NaGaBr4 (Pnma)
functional: r²SCAN+rVV10
mean Bader basin volume (Na): 10.2 Å³
mean Bader basin volume (Ga): 12.4 Å³
mean Bader basin volume (Br): 40.1 Å³

ScAlTeO6 (P-31c), V_{Sc} defect, optimal growth conditions for forming the defect
functional: r²SCAN with HSE06 band edges
formation energy with Fermi level in mid gap: 4.92 eV

Sr4NiGa3 (Pmm2)
functional: r2SCAN meta-GGA
absorption of a small sphere in water (400 to 700 nm): 28 μm²/μm³
absorption of a small sphere in water (700 to 1350 nm): 7.9 μm²/μm³

SrSn2Cl6·5H2O (C2/c)
functional: r²SCAN+rVV10
electrons per atom (filled shells, Sn 5s): 1.9
band centre from the valence band top (filled shells, Sn 5s): -3.98 eV
electrons per atom (filled shells, Sn 5p): 1.1
band centre from the valence band top (filled shells, Sn 5p): -2.65 eV
electrons per atom (filled shells, O 2p): 5.0
band centre from the valence band top (filled shells, O 2p): -4.51 eV

glassy O0.6Zn0.2Sn0.2, Cl_{O} defect, ⟨…⟩ over sites
functional: r2SCAN meta-GGA
remark: the same calculation in HSE06 failed its lab check; a learned potential made the glass; only 2 of 6 sites gave a value
transition level above valence band (+1/0): 1.96 eV
transition level above valence band (0/-1): 1.30 eV

K4CaU3S12 (Im-3m)
functional: r²SCAN+rVV10
theoretical band gap: 0.61 eV

Li2MgI4 (Cmmm)
functional: DFT (PBEsol)
formation energy: -1.35 eV per atom

Lu6IO12 (R-3)
functional: r2SCAN meta-GGA
formation energy: -3.14 eV per atom

LaZrPd4Al2 (P-6m2)
functional: r2SCAN meta-GGA
unscreened plasma energy of free electrons: 4.17 eV
least unscreened plasma energy over polarisations: 2.50 eV
lowest plasmon: 12.77 eV
sunlight absorbed by an opaque piece: 43 %
daylight through a 10 nm film: 36 %
width of hyperbolic range: 0.00 eV

ordered HfSe1.5S0.5 (P-3m1)
functional: r²SCAN + spin-orbit coupling
remark: The undoped crystal's own electrons and holes change the coefficient by 10 μV/K or more up to 10¹⁹ per cm³ at 900 K, and the second set's often at heavier doping and lower temperature too. Those values hang on the gap, and on giving electrons and holes the same relaxation time. r2SCAN usually makes a gap too narrow. HSE06 gives these bands a gap of 1.05 eV
undoped Seebeck coefficient (600 K): 104 μV/K
undoped Seebeck coefficient (900 K): 54 μV/K

FrCuZrS3 (Cmcm)
functional: r²SCAN shifted to the HSE06 gap
refractive index at 589 nm (along a): 2.95
refractive index at 589 nm (along b): 2.61
refractive index at 589 nm (along c): 3.29

glassy N-Si (42.9 at.% Si, balance N), Li_{Si} defect, site-averaged, E_F at the VBM, referenced to bcc Li and elemental Si
functional: r2SCAN meta-GGA
remark: the same calculation in HSE06 failed its lab check in oxides; a learned potential made the glass
formation energy (charge -1): 5.14 eV
formation energy (charge -2): 6.62 eV
formation energy (charge -3): 8.44 eV

GdTa7O19 (P-6c2), absolute temperature 300 K
functional: r2SCAN meta-GGA
cubic forces at classical thermal displacements percent of harmonic: 12
four phonon percent of heat carrying phonons scattering: 16
tunnelling percent of conductivity: 31

TiCoNiGe (I-4m2)
functional: r2SCAN meta-GGA
plasma frequency: 3.12 eV
rms Fermi velocity: 3.41 ×10⁵ m/s
resistivity times mean free path: 19.5 ×10⁻¹⁶ Ω m²
lowest plasma frequency: 2.65 eV
highest plasma frequency: 3.89 eV
resistivity times mean free path along best axis: 10.9 ×10⁻¹⁶ Ω m²

ilmenite-type ZnGeO3, V_{O} defect
functional: r²SCAN with HSE06 band edges
remark: further charges may be stable
zero phonon line (hole capture at charge 0): 2.93 eV
relaxation energy (hole capture at charge 0): 1.33 eV
mean phonon energy (hole capture at charge 0): 41 meV
lower bound on the Huang Rhys factor (hole capture at charge 0): 32.2
classical barrier to nonradiative capture (hole capture at charge 0): 0.48 eV
emission peak if radiative (hole capture at charge 0): 1.60 eV

GePb5C5Sn (Pmm2)
functional: HSE06 hybrid DFT
density of states within about 0.4 eV of the Fermi level: 0.107 states/eV per atom

Y2ZnSb (Amm2)
functional: r²SCAN+rVV10
bulk modulus: 73 GPa

AgTiS2 (R-3m)
functional: r2SCAN meta-GGA
resistivity times mean free path along worst axis: 20.5 ×10⁻¹⁶ Ω m²

Sr2Ca2BiSbO (I4mm), p-type carriers
functional: HSE06 + spin-orbit coupling
highest power factor over relaxation time (300 K): 4.4 ×10¹⁰ W/(m K² s)
highest power factor over relaxation time (600 K): 11 ×10¹⁰ W/(m K² s)
highest power factor over relaxation time (900 K): 19 ×10¹⁰ W/(m K² s)

cubic Laves phase NbCo2, +3% (001) biaxial strain, out-of-plane dimension fixed
functional: r2SCAN meta-GGA
mean distance to the nearest neighbour: 2.524 Å
shortest distance from Nb to its first shell of neighbours: 2.782 Å
longest distance from Nb to its first shell of neighbours: 2.948 Å

CuMgRhO4 (Imma)
functional: r2SCAN meta-GGA
shear modulus: 58.1 GPa
Young's modulus: 157 GPa
Poisson ratio: 0.35
density: 5.65 g/cm³
hydrostatic bulk modulus: 176 GPa
universal anisotropy index: 0.71

BaCdP2O7 (P-1)
functional: r2SCAN meta-GGA
mean phonon frequency (Ba): 98 cm-1
mean phonon frequency (Cd): 120 cm-1
mean phonon frequency (P): 633 cm-1
mean phonon frequency (O): 502 cm-1

FePtO2 (R-3m)
functional: r²SCAN+U
sizes of spin moments (with spin-orbit coupling, Fe): 3.92 μB

defect chalcopyrite ZnGa2S4, absolute temperature 600 K
functional: r2SCAN meta-GGA
lattice thermal conductivity within one 100 nm grain (a): 3.4 W/(m K)
lattice thermal conductivity within one 100 nm grain (b): 3.4 W/(m K)
lattice thermal conductivity within one 100 nm grain (c): 4.5 W/(m K)

(114) Cu3Si surface (I4/mmm), Cu3Si termination above Cu3Si
functional: r2SCAN meta-GGA
surface energy: 1.16 J/m²

ScPd on F-terminated diamond(111)
functional: r2SCAN meta-GGA
interface energy: -5.11 J/m²

Sr4Mg3Zn2, film, in (110) orientation,, thickness t ≈ 8 Å (ordered-cell indices), Ga substitution at the outermost Zn sites
functional: r2SCAN meta-GGA
work function: 2.74 eV

orthorhombic ZnSiN2 (Pna21)
functional: r²SCAN + spin-orbit coupling
valence spin splitting: 0.00 meV
conduction spin splitting: 0.00 meV

YInS3 (P2_1/m)
functional: r²SCAN+rVV10
hole mass (at 4° from [10−1]): 0.89 m_e
hole mass (at 24° from the normal to the bc plane): 2.1 m_e
hole mass (along b): 2.7 m_e

Ba3Sb2 (P-3m1)
functional: r²SCAN+rVV10
theoretical band gap: 0.40 eV

NbAlB4 (P6/mmm)
functional: r2SCAN meta-GGA
shear modulus: 186 GPa
Young's modulus: 441 GPa
Poisson ratio: 0.19
density: 5.10 g/cm³
hydrostatic bulk modulus: 230 GPa
universal anisotropy index: 1.2

Nb2GaC MAX phase (P6_3/mmc), +1.5% (0001) biaxial strain, out-of-plane dimension fixed
functional: MACE-MPA-0 (machine-learned potential)
energy relative to the unstrained cell: 7.809 meV/atom
mean in-plane stress, positive in tension: 5.460 GPa